Computed values

[r²SCAN] Y3Ir2PdIn2Sn (space group Amm2): 5s orbital population per In atom (occupied states) = 1.1, E_F-referenced center of mass of the occupied In 5s partial DOS = -6.01 eV, 5p orbital population per In atom (occupied states) = 2.2, E_F-referenced center of mass of the occupied In 5p partial DOS = -2.66 eV, 5s orbital population per Sn atom (occupied states) = 1.3, E_F-referenced center of mass of the occupied Sn 5s partial DOS = -7.99 eV
[r2SCAN+rVV10] KEu₂Cd₂Sb₃ (space group #62): 3p orbital population per K atom (occupied states) = 6.0, E_F-referenced center of mass of the occupied K 3p partial DOS = -15.52 eV, 5d orbital population per Eu atom (occupied states) = 1.6, 4f orbital population per Eu atom (occupied states) = 6.9, E_F-referenced center of mass of the occupied Eu 4f partial DOS = -0.35 eV, 4d orbital population per Cd atom (occupied states) = 10
[r²SCAN] TmV₆Sn₆ (space group #191): 5d orbital population per Tm atom (occupied states) = 2.4, E_F-referenced center of mass of the occupied Tm 5d partial DOS = -2.38 eV, 3d orbital population per V atom (occupied states) = 4.0, E_F-referenced center of mass of the occupied V 3d partial DOS = -1.43 eV, 5s orbital population per Sn atom (occupied states) = 1.4, E_F-referenced center of mass of the occupied Sn 5s partial DOS = -7.70 eV
[r²SCAN] MgRhIrZn (space group #216): 4d orbital population per Rh atom (occupied states) = 8.7, E_F-referenced center of mass of the occupied Rh 4d partial DOS = -1.86 eV, 5d orbital population per Ir atom (occupied states) = 8.5, E_F-referenced center of mass of the occupied Ir 5d partial DOS = -1.96 eV, 3d orbital population per Zn atom (occupied states) = 10, E_F-referenced center of mass of the occupied Zn 3d partial DOS = -6.57 eV
[r²SCAN] KEuPdO₃ (space group #12): 4d orbital population per Pd atom (occupied states) = 8.5, occupied Pd 4d band centre relative to the VBM = -2.62 eV, 2p orbital population per O atom (occupied states) = 4.9, occupied O 2p band centre relative to the VBM = -2.94 eV
[r²SCAN] MnPd₃Au₁₂ (space group #123): 3d orbital population per Mn atom (occupied states) = 5.4, E_F-referenced center of mass of the occupied Mn 3d partial DOS = -3.75 eV, 4d orbital population per Pd atom (occupied states) = 9.5, E_F-referenced center of mass of the occupied Pd 4d partial DOS = -2.03 eV, 5d orbital population per Au atom (occupied states) = 9.7, E_F-referenced center of mass of the occupied Au 5d partial DOS = -4.28 eV
[r2SCAN+rVV10] C₁₄H₁₅FN₂O₂S (space group #2): 2p orbital population per C atom (occupied states) = 2.7, occupied C 2p band centre relative to the VBM = -5.21 eV, 1s orbital population per H atom (occupied states) = 0.7, occupied H 1s band centre relative to the VBM = -5.77 eV, 2p orbital population per O atom (occupied states) = 4.5, occupied O 2p band centre relative to the VBM = -4.15 eV
[r²SCAN] Nb3VMn4 (space group P4/mmm): 4d orbital population per Nb atom (occupied states) = 4.3, E_F-referenced center of mass of the occupied Nb 4d partial DOS = -2.64 eV, 3d orbital population per V atom (occupied states) = 3.9, E_F-referenced center of mass of the occupied V 3d partial DOS = -1.85 eV, 3d orbital population per Mn atom (occupied states) = 5.8, E_F-referenced center of mass of the occupied Mn 3d partial DOS = -2.18 eV
[r²SCAN] Sr6PtAu5 (space group Cmmm): 5d orbital population per Pt atom (occupied states) = 9.6, E_F-referenced center of mass of the occupied Pt 5d partial DOS = -2.59 eV, 5d orbital population per Au atom (occupied states) = 9.9, E_F-referenced center of mass of the occupied Au 5d partial DOS = -4.67 eV
[r²SCAN] PrBS₃ (space group #33): 5d orbital population per Pr atom (occupied states) = 1.7, 2p orbital population per B atom (occupied states) = 2.2, 3p orbital population per S atom (occupied states) = 4.5, occupied S 3p band centre relative to the VBM = -2.21 eV
[r²SCAN] CsPb(CO3)F (space group P-6m2): 2p orbital population per C atom (occupied states) = 1.4, occupied C 2p band centre relative to the VBM = -5.84 eV, 2p orbital population per O atom (occupied states) = 4.8, occupied O 2p band centre relative to the VBM = -3.17 eV, 2p orbital population per F atom (occupied states) = 5.7, occupied F 2p band centre relative to the VBM = -2.98 eV
[r²SCAN] yttrium hexaboride (space group #221): 4d orbital population per Y atom (occupied states) = 1.6, E_F-referenced center of mass of the occupied Y 4d partial DOS = -4.60 eV, 2p orbital population per B atom (occupied states) = 2.5, E_F-referenced center of mass of the occupied B 2p partial DOS = -6.28 eV